Task: estimate the HSE06 result for LuAsTe [P4/nmm].
Answer: formation energy -1.2 eV/atom